Calculated properties

| Compound | Symmetry | Method | Remark | ΔH_mix relative to ScRu (Pm3̄m) and TiRu (Pm3̄m) [meV/atom] |
|---|---|---|---|---|
| ScTi₃Ru₄ | Im3̄m | DFT-PBEsol | doubtful | -7.508 |